{"compound": "CrTi2Te6", "space_group": "P-3m1, no. 164", "method": "r²SCAN+rVV10", "plasma energy [eV]": 2.74, "rms electron group velocity at EF [×10⁵ m/s]": 4.32, "bulk resistivity × electron mean free path [×10⁻¹⁶ Ω m²]": 31.0, "minimum plasma frequency [eV]": 1.68, "plasma frequency along the direction where it is highest [eV]": 3.14, "resistivity scaling figure of merit ρλ for the best axis [×10⁻¹⁶ Ω m²]": 23.6}
{"compound": "Cu7Ag", "space_group": "C2/m, no. 12", "method": "r2SCAN", "plasma energy [eV]": 8.59, "rms electron group velocity at EF [×10⁵ m/s]": 11.1, "bulk resistivity × electron mean free path [×10⁻¹⁶ Ω m²]": 7.52, "minimum plasma frequency [eV]": 8.46, "plasma frequency along the direction where it is highest [eV]": 8.74, "resistivity scaling figure of merit ρλ for the best axis [×10⁻¹⁶ Ω m²]": 7.30}
{"compound": "HfZr2Pt", "space_group": "Imm2, no. 44", "method": "r2SCAN", "plasma energy [eV]": 3.97, "rms electron group velocity at EF [×10⁵ m/s]": 3.41, "bulk resistivity × electron mean free path [×10⁻¹⁶ Ω m²]": 12.0, "minimum plasma frequency [eV]": 2.81, "plasma frequency along the direction where it is highest [eV]": 4.92, "resistivity scaling figure of merit ρλ for the best axis [×10⁻¹⁶ Ω m²]": 8.62}
{"compound": "Sr2Pt7Ga12", "space_group": "P-6, no. 174", "method": "r2SCAN", "plasma energy [eV]": 3.70, "rms electron group velocity at EF [×10⁵ m/s]": 5.70, "bulk resistivity × electron mean free path [×10⁻¹⁶ Ω m²]": 21.7, "minimum plasma frequency [eV]": 2.28, "plasma frequency along the direction where it is highest [eV]": 5.53, "resistivity scaling figure of merit ρλ for the best axis [×10⁻¹⁶ Ω m²]": 10.3}
{"compound": "Mg2GaGe", "space_group": "P2_1/m, no. 11", "method": "r2SCAN", "plasma energy [eV]": 4.91, "rms electron group velocity at EF [×10⁵ m/s]": 9.85, "bulk resistivity × electron mean free path [×10⁻¹⁶ Ω m²]": 20.9, "minimum plasma frequency [eV]": 3.84, "plasma frequency along the direction where it is highest [eV]": 5.86, "resistivity scaling figure of merit ρλ for the best axis [×10⁻¹⁶ Ω m²]": 15.7}
{"compound": "CoNiZnGa", "space_group": "F-43m, no. 216", "method": "r2SCAN", "plasma energy [eV]": 4.89, "rms electron group velocity at EF [×10⁵ m/s]": 6.27, "bulk resistivity × electron mean free path [×10⁻¹⁶ Ω m²]": 13.2}
{"compound": "CaIn5", "space_group": "Immm, no. 71", "method": "r2SCAN", "plasma energy [eV]": 6.37, "rms electron group velocity at EF [×10⁵ m/s]": 9.87, "bulk resistivity × electron mean free path [×10⁻¹⁶ Ω m²]": 12.4, "minimum plasma frequency [eV]": 6.08, "plasma frequency along the direction where it is highest [eV]": 6.60, "resistivity scaling figure of merit ρλ for the best axis [×10⁻¹⁶ Ω m²]": 12.0}
{"compound": "La2NiZn3Ga4", "space_group": "P-4m2", "method": "r2SCAN", "plasma energy [eV]": 4.42, "rms electron group velocity at EF [×10⁵ m/s]": 5.82, "bulk resistivity × electron mean free path [×10⁻¹⁶ Ω m²]": 15.5, "minimum plasma frequency [eV]": 3.81, "plasma frequency along the direction where it is highest [eV]": 4.69, "resistivity scaling figure of merit ρλ for the best axis [×10⁻¹⁶ Ω m²]": 13.5}
{"compound": "TiGaAl2", "space_group": "I4/mmm", "method": "r2SCAN", "plasma energy [eV]": 4.62, "rms electron group velocity at EF [×10⁵ m/s]": 5.96, "bulk resistivity × electron mean free path [×10⁻¹⁶ Ω m²]": 14.1, "minimum plasma frequency [eV]": 4.20, "plasma frequency along the direction where it is highest [eV]": 4.82, "resistivity scaling figure of merit ρλ for the best axis [×10⁻¹⁶ Ω m²]": 13.5}
{"compound": "Zr4TiZn3", "space_group": "P4/mmm, no. 123", "method": "r2SCAN", "plasma energy [eV]": 2.37, "rms electron group velocity at EF [×10⁵ m/s]": 2.51, "bulk resistivity × electron mean free path [×10⁻¹⁶ Ω m²]": 23.4, "minimum plasma frequency [eV]": 1.84, "plasma frequency along the direction where it is highest [eV]": 2.60, "resistivity scaling figure of merit ρλ for the best axis [×10⁻¹⁶ Ω m²]": 19.8}
{"compound": "Sc5Sn3", "space_group": "I4/mcm, no. 140", "method": "r2SCAN", "plasma energy [eV]": 1.97, "rms electron group velocity at EF [×10⁵ m/s]": 2.60, "bulk resistivity × electron mean free path [×10⁻¹⁶ Ω m²]": 40.9, "minimum plasma frequency [eV]": 1.06, "plasma frequency along the direction where it is highest [eV]": 3.07, "resistivity scaling figure of merit ρλ for the best axis [×10⁻¹⁶ Ω m²]": 19.8}
{"compound": "CaAu3Sb2", "space_group": "Immm, no. 71", "method": "r2SCAN", "plasma energy [eV]": 3.31, "rms electron group velocity at EF [×10⁵ m/s]": 5.89, "bulk resistivity × electron mean free path [×10⁻¹⁶ Ω m²]": 28.5, "minimum plasma frequency [eV]": 2.63, "plasma frequency along the direction where it is highest [eV]": 3.92, "resistivity scaling figure of merit ρλ for the best axis [×10⁻¹⁶ Ω m²]": 21.6}
{"compound": "Fe10Al6B", "space_group": "P-31m, no. 162", "method": "r2SCAN", "plasma energy [eV]": 3.64, "rms electron group velocity at EF [×10⁵ m/s]": 3.41, "bulk resistivity × electron mean free path [×10⁻¹⁶ Ω m²]": 15.5, "minimum plasma frequency [eV]": 3.53, "plasma frequency along the direction where it is highest [eV]": 3.85, "resistivity scaling figure of merit ρλ for the best axis [×10⁻¹⁶ Ω m²]": 13.1}
{"compound": "BaCa2Zn", "space_group": "P4mm, no. 99", "method": "r2SCAN", "plasma energy [eV]": 2.99, "rms electron group velocity at EF [×10⁵ m/s]": 4.18, "bulk resistivity × electron mean free path [×10⁻¹⁶ Ω m²]": 24.8, "minimum plasma frequency [eV]": 2.35, "plasma frequency along the direction where it is highest [eV]": 3.27, "resistivity scaling figure of merit ρλ for the best axis [×10⁻¹⁶ Ω m²]": 20.8}
{"compound": "V2RhPt8", "space_group": "C2/m", "method": "r2SCAN", "plasma energy [eV]": 3.49, "rms electron group velocity at EF [×10⁵ m/s]": 2.67, "bulk resistivity × electron mean free path [×10⁻¹⁶ Ω m²]": 12.2, "minimum plasma frequency [eV]": 2.91, "plasma frequency along the direction where it is highest [eV]": 3.84, "resistivity scaling figure of merit ρλ for the best axis [×10⁻¹⁶ Ω m²]": 10.5}
{"compound": "Ca3CeTi4O12", "space_group": "Pm, no. 6", "method": "r²SCAN+U", "plasma energy [eV]": 1.84, "rms electron group velocity at EF [×10⁵ m/s]": 3.11, "bulk resistivity × electron mean free path [×10⁻¹⁶ Ω m²]": 45.8, "minimum plasma frequency [eV]": 1.68, "plasma frequency along the direction where it is highest [eV]": 1.93, "resistivity scaling figure of merit ρλ for the best axis [×10⁻¹⁶ Ω m²]": 42.7}
{"compound": "Y5Mg4Hf", "space_group": "P4/mmm, no. 123", "method": "r2SCAN", "plasma energy [eV]": 2.48, "rms electron group velocity at EF [×10⁵ m/s]": 2.86, "bulk resistivity × electron mean free path [×10⁻¹⁶ Ω m²]": 25.3, "minimum plasma frequency [eV]": 2.09, "plasma frequency along the direction where it is highest [eV]": 2.65, "resistivity scaling figure of merit ρλ for the best axis [×10⁻¹⁶ Ω m²]": 22.4}
{"compound": "Ta5NbRh2", "space_group": "P-4m2, no. 115", "method": "r2SCAN", "plasma energy [eV]": 3.76, "rms electron group velocity at EF [×10⁵ m/s]": 4.82, "bulk resistivity × electron mean free path [×10⁻¹⁶ Ω m²]": 17.4, "minimum plasma frequency [eV]": 3.70, "plasma frequency along the direction where it is highest [eV]": 3.79, "resistivity scaling figure of merit ρλ for the best axis [×10⁻¹⁶ Ω m²]": 16.9}
{"compound": "Ru2GaB", "space_group": "Cmcm, no. 63", "method": "r2SCAN", "plasma energy [eV]": 4.62, "rms electron group velocity at EF [×10⁵ m/s]": 5.61, "bulk resistivity × electron mean free path [×10⁻¹⁶ Ω m²]": 14.6, "minimum plasma frequency [eV]": 3.20, "plasma frequency along the direction where it is highest [eV]": 5.60, "resistivity scaling figure of merit ρλ for the best axis [×10⁻¹⁶ Ω m²]": 10.5}
{"compound": "Cu2Se", "space_group": "C2/m", "method": "r²SCAN+rVV10", "plasma energy [eV]": 1.84, "rms electron group velocity at EF [×10⁵ m/s]": 3.95, "bulk resistivity × electron mean free path [×10⁻¹⁶ Ω m²]": 60.3, "minimum plasma frequency [eV]": 1.16, "plasma frequency along the direction where it is highest [eV]": 2.24, "resistivity scaling figure of merit ρλ for the best axis [×10⁻¹⁶ Ω m²]": 40.2}
{"compound": "BiSnSe3", "space_group": "P2_1/m, no. 11", "method": "r²SCAN+rVV10", "plasma energy [eV]": 2.11, "rms electron group velocity at EF [×10⁵ m/s]": 3.92, "bulk resistivity × electron mean free path [×10⁻¹⁶ Ω m²]": 46.1, "minimum plasma frequency [eV]": 1.28, "plasma frequency along the direction where it is highest [eV]": 2.65, "resistivity scaling figure of merit ρλ for the best axis [×10⁻¹⁶ Ω m²]": 29.7}
{"compound": "Sr4AgAuN2", "space_group": "Amm2, no. 38", "method": "r2SCAN", "plasma energy [eV]": 0.58, "rms electron group velocity at EF [×10⁵ m/s]": 3.11, "bulk resistivity × electron mean free path [×10⁻¹⁶ Ω m²]": 516, "minimum plasma frequency [eV]": 0.09, "plasma frequency along the direction where it is highest [eV]": 0.81, "resistivity scaling figure of merit ρλ for the best axis [×10⁻¹⁶ Ω m²]": 281}
{"compound": "Ni12SiSb3", "space_group": "P4/mmm, no. 123", "method": "r2SCAN", "plasma energy [eV]": 3.19, "rms electron group velocity at EF [×10⁵ m/s]": 2.42, "bulk resistivity × electron mean free path [×10⁻¹⁶ Ω m²]": 13.2, "minimum plasma frequency [eV]": 2.70, "plasma frequency along the direction where it is highest [eV]": 3.41, "resistivity scaling figure of merit ρλ for the best axis [×10⁻¹⁶ Ω m²]": 11.4}
{"compound": "YCo6P4", "space_group": "P-6m2, no. 187", "method": "r2SCAN", "plasma energy [eV]": 1.32, "rms electron group velocity at EF [×10⁵ m/s]": 1.49, "bulk resistivity × electron mean free path [×10⁻¹⁶ Ω m²]": 50.4, "minimum plasma frequency [eV]": 1.05, "plasma frequency along the direction where it is highest [eV]": 1.73, "resistivity scaling figure of merit ρλ for the best axis [×10⁻¹⁶ Ω m²]": 32.0}
{"compound": "La2C2Bi", "space_group": "C2/c, no. 15", "method": "r2SCAN", "plasma energy [eV]": 2.39, "rms electron group velocity at EF [×10⁵ m/s]": 3.42, "bulk resistivity × electron mean free path [×10⁻¹⁶ Ω m²]": 31.2, "minimum plasma frequency [eV]": 1.97, "plasma frequency along the direction where it is highest [eV]": 2.62, "resistivity scaling figure of merit ρλ for the best axis [×10⁻¹⁶ Ω m²]": 24.8}
{"compound": "Nb4Mo3Mn", "space_group": "P4/mmm, no. 123", "method": "r2SCAN", "plasma energy [eV]": 5.07, "rms electron group velocity at EF [×10⁵ m/s]": 5.26, "bulk resistivity × electron mean free path [×10⁻¹⁶ Ω m²]": 10.8, "minimum plasma frequency [eV]": 2.96, "plasma frequency along the direction where it is highest [eV]": 5.84, "resistivity scaling figure of merit ρλ for the best axis [×10⁻¹⁶ Ω m²]": 8.18}
{"compound": "Ti8Ta", "space_group": "I4/mmm, no. 139", "method": "r2SCAN", "plasma energy [eV]": 4.94, "rms electron group velocity at EF [×10⁵ m/s]": 3.34, "bulk resistivity × electron mean free path [×10⁻¹⁶ Ω m²]": 7.13, "minimum plasma frequency [eV]": 4.85, "plasma frequency along the direction where it is highest [eV]": 5.10, "resistivity scaling figure of merit ρλ for the best axis [×10⁻¹⁶ Ω m²]": 6.67}
{"compound": "SrRhPF", "space_group": "P4/nmm, no. 129", "method": "r2SCAN", "plasma energy [eV]": 3.46, "rms electron group velocity at EF [×10⁵ m/s]": 5.17, "bulk resistivity × electron mean free path [×10⁻¹⁶ Ω m²]": 22.1, "minimum plasma frequency [eV]": 0.12, "plasma frequency along the direction where it is highest [eV]": 4.23, "resistivity scaling figure of merit ρλ for the best axis [×10⁻¹⁶ Ω m²]": 14.7}
{"compound": "CuAg5", "space_group": "C2/m, no. 12", "method": "r2SCAN", "plasma energy [eV]": 8.80, "rms electron group velocity at EF [×10⁵ m/s]": 13.7, "bulk resistivity × electron mean free path [×10⁻¹⁶ Ω m²]": 8.84, "minimum plasma frequency [eV]": 8.63, "plasma frequency along the direction where it is highest [eV]": 8.92, "resistivity scaling figure of merit ρλ for the best axis [×10⁻¹⁶ Ω m²]": 8.45}
{"compound": "MgIrB4", "space_group": "Pbam, no. 55", "method": "r2SCAN", "plasma energy [eV]": 2.58, "rms electron group velocity at EF [×10⁵ m/s]": 4.62, "bulk resistivity × electron mean free path [×10⁻¹⁶ Ω m²]": 36.4, "minimum plasma frequency [eV]": 2.32, "plasma frequency along the direction where it is highest [eV]": 2.97, "resistivity scaling figure of merit ρλ for the best axis [×10⁻¹⁶ Ω m²]": 26.1}
{"compound": "Ni3InSnS2", "space_group": "R-3m, no. 166", "method": "r2SCAN", "plasma energy [eV]": 3.61, "rms electron group velocity at EF [×10⁵ m/s]": 3.57, "bulk resistivity × electron mean free path [×10⁻¹⁶ Ω m²]": 15.3, "minimum plasma frequency [eV]": 3.15, "plasma frequency along the direction where it is highest [eV]": 3.82, "resistivity scaling figure of merit ρλ for the best axis [×10⁻¹⁶ Ω m²]": 13.6}
{"compound": "LaScPt2Ga2", "space_group": "P-3m1, no. 164", "method": "r2SCAN", "plasma energy [eV]": 4.15, "rms electron group velocity at EF [×10⁵ m/s]": 4.88, "bulk resistivity × electron mean free path [×10⁻¹⁶ Ω m²]": 15.0, "minimum plasma frequency [eV]": 3.97, "plasma frequency along the direction where it is highest [eV]": 4.23, "resistivity scaling figure of merit ρλ for the best axis [×10⁻¹⁶ Ω m²]": 13.5}